At the DFT (LDA) level, SnPb3 (R3m) shows a formation energy of 0.25 eV per atom.

At the DFT (r2SCAN) level, Mg2Ir3PtGe4 (P-4m2) shows a resistivity times mean free path along worst axis of 33.1 ×10⁻¹⁶ Ω m².

According to DFT (r2SCAN), Ca2Ga7Al (P-4m2) has a field gradient Vzz (Ca) of 0.82 ×10²¹ V/m², a field gradient's asymmetry (Ca) of 0.31, a quadrupole coupling size (Ca) of 0.805 MHz, a highest NQR line (Ca) of 0.171 MHz, a field gradient Vzz (Al) of -1.88 ×10²¹ V/m² and a field gradient's asymmetry (Al) of 0.00.

At the DFT (r2SCAN) level, CaNiBN (P4/nmm) shows a quadrupole coupling size (Ni) of 16.2 MHz, a highest NQR line (Ni) of 8.10 MHz, a field gradient Vzz (B) of -2.18 ×10²¹ V/m², a field gradient's asymmetry (B) of 0.00, a quadrupole coupling size (B) of 2.14 MHz and a highest NQR line (B) of 1.07 MHz.